We ran r2SCAN on CuAgAl2O4 (R-3m, rhombohedral) (1:1 superlattice) and found that its ΔEf is -2.3 eV per atom.
When Cs2NiBi2 (Cmcm, orthorhombic) is calculated with HSE06, the ΔEf is -0.3 eV per atom.